Simulation summary

- VNbZr2O8F2 (space group Cm): MS2 (remark: doubtful: it includes the strain energy of another functional's geometry) alloy formation enthalpy from the C2/m parent compounds ZrVO4F and ZrNbO4F 15.24 meV atom⁻¹